DFT results

Li2Al2W3TeO16 (P2); r2SCAN; conventional cell volume: 245.0 Å³; number of atoms in the cell: 24
YHCl (R-3m); vdW-DF-cx; conventional cell volume (hexagonal axes, Z = 6): 329.4 Å³
Cu2Ta2Se5 (P21); r²SCAN+rVV10; conventional cell volume: 1570 Å³; number of formula units Z: 8
Cs2ZrF6 (P-3m1); r²SCAN+rVV10; conventional cell volume (Z = 1): 170.1 Å³; volume per atom: 18.90 Å³
LuZr3N4 (Cmmm); MACE-MPA-0 (machine-learned potential); conventional cell volume (Z = 2): 197.4 Å³
LiRhSn4 (I4/mcm); r2SCAN; conventional cell volume: 502.6 Å³; number of atoms in the cell: 24; volume per atom: 20.94 Å³
ordered Si0.75Sn0.25 (P-4m2); PBE; conventional cell volume (4 atoms): 95.45 Å³; volume per atom: 23.86 Å³
Ba2PbBi2 (Cmc21); PET-OMat-S (machine-learned potential); conventional cell volume (Z = 4): 858.8 Å³; volume per atom: 42.94 Å³
AgPt2AsO4 (Immm); PBE; conventional cell volume: 212.6 Å³; number of formula units Z: 2
Ba2ZnAl (Imm2); r2SCAN; conventional cell volume (Z = 2): 261.3 Å³
C2H12F6N2Si (C2/c); r²SCAN+rVV10; conventional cell volume (92 atoms): 814.2 Å³; volume per atom: 8.850 Å³
TaVRh2 (P4/mmm); r²SCAN+SOC; conventional cell volume (4 atoms): 58.10 Å³
beta-BiF3; PBE; conventional cell volume: 238.1 Å³; number of formula units Z: 4; volume per atom: 14.88 Å³
ZrNbPd14 (P4/mmm); r2SCAN; conventional cell volume (Z = 1): 245.1 Å³
PdNi2Sn4 (C2/m); r²SCAN+rVV10; conventional cell volume: 258.7 Å³; number of formula units Z: 2
Cs2AlH4F (P4/mmm); SevenNet-0 (machine-learned potential); conventional cell volume (8 atoms): 168.2 Å³
TiSn3Se8 (P2/m); r²SCAN+D3(BJ); conventional cell volume (Z = 1): 303.3 Å³; volume per atom: 25.28 Å³
Cu4Zn2SnGeSe8 (C2); r2SCAN; conventional cell volume: 718.7 Å³; number of formula units Z: 2
spinel Sc2CdSe4; PET-MAD-S 1.6 (machine-learned potential); conventional cell volume (Z = 8): 1433 Å³
Ba2Au7Sn (P-4m2); r2SCAN; conventional cell volume: 247.7 Å³; number of atoms in the cell: 10
ordered PdPtNi2Si1.5Ge0.5 (Pm); MACE-MPA-0 (machine-learned potential); conventional cell volume (12 atoms): 157.4 Å³
Rb3FeF6 (I4/mmm); PBEsol; conventional cell volume (20 atoms): 389.2 Å³
L12 HfPt3 (Pm-3m); PET-OMat-S (machine-learned potential); conventional cell volume (4 atoms): 65.42 Å³
AuBr3 (I4/mcm); r²SCAN+rVV10; conventional cell volume (Z = 8): 994.9 Å³; volume per atom: 31.09 Å³